First-principles data

With r²SCAN with HSE06 band edges, we obtain for a vacancy on the O sublattice (V_O) in orthorhombic YScO₃ (Ibca, orthorhombic) (Wyckoff position 16f (0.12, 0.11, 0.16)) (remark: further charges may be stable) an emission width at 300 K (hole capture at charge +1) of 0.66 eV.
With r²SCAN+rVV10 with HSE06 band edges, we obtain for Sn on Bi's site in Ba2BiInS5 (Cmc21) (remark: further charges may be stable) an emission width at 300 K (hole capture at charge -1) of 0.42 eV.
With r²SCAN with HSE06 band edges, we obtain for an Al dopant on a Mg site (Al_Mg) in double perovskite La₂MgTiO₆ (remark: further charges may be stable) an emission width at 300 K (hole capture at charge 0) of 0.39 eV.
Calculations on a Co dopant on a Bi site (Co_Bi) in trigonal BaBi₂O₆ (P3̄1m, trigonal) with r²SCAN with HSE06 band edges (remark: further charges may be stable) yield an emission width at 300 K (electron capture at charge +1) of 0.48 eV.
Calculations on a N dopant on an O site (N_O) in monoclinic Mg₄ZnO₅ (C2/m, monoclinic) (crystallographic site 4i, (x, y, z) = (0.4, 0, 0.1)) with r²SCAN with HSE06 band edges yield an emission width at 300 K (electron capture at charge 0) of 0.69 eV.
Calculations on a N dopant on an O site (N_O) in tetragonal HoAsO₄ (I4₁/amd, tetragonal) with r²SCAN with HSE06 band edges yield an emission width at 300 K (electron capture at charge 0) of 0.67 eV.
With r²SCAN with HSE06 band edges, we obtain for the Cu interstitial (Cuᵢ) in B-Ta₂O₅ (remark: further charges may be stable) an emission width at 300 K (hole capture at charge +1) of 0.61 eV.
Calculations on a F dopant on an O site (F_O) in rhombohedral Y₃ScO₆ (R3̄, rhombohedral) (Wyckoff position 18f (0.03, 0.21, 0.4)) with r²SCAN with HSE06 band edges yield an emission width at 300 K (hole capture at charge 0) of 0.68 eV.
With r²SCAN with HSE06 band edges, we obtain for a Cu dopant on a Sr site (Cu_Sr) in cubic perovskite SrTiO₃ (remark: The perfect crystal gains by a distortion that a defect or a carrier set off in another calculation, so it is probably unstable at 0 K, and these numbers are for the undistorted form) an emission width at 300 K (electron capture at charge +1) of 0.69 eV.
With r²SCAN with HSE06 band edges, we obtain for a Mg dopant on an In site (Mg_In) in rh-In₂O₃ (remark: further charges may be stable) an emission width at 300 K (electron capture at charge 0) of 0.60 eV.
With r²SCAN with HSE06 band edges, we obtain for a S-on-Zn antisite (S_Zn) in orthorhombic MgZn₂S₃ (Imm2, orthorhombic) an emission width at 300 K (hole capture at charge -1) of 0.48 eV.
Calculations on S on O's site in monoclinic WO3 (P21/c) (site 4e at 0.22 0.04 0.51) with r²SCAN with HSE06 band edges (remark: further charges may be stable) yield an emission width at 300 K (hole capture at charge 0) of 0.65 eV.